First-principles data

| Compound | Space group | Theory | Volume of the unit cell (168 atoms) [Å³] |
|---|---|---|---|
| V₁₂AuTm₅K₁₂Rb₆O₄₈ | C2/m, no. 12 | r2SCAN meta-GGA | 2738 |